DFT results

Formula; Space group; Functional; Spectral extent of optical hyperbolicity [eV]; Mean ε2 over 800–2500 nm (interband only, no Drude term)
Np2MnIr3; R-3m; DFT (r2SCAN); 0.00; 45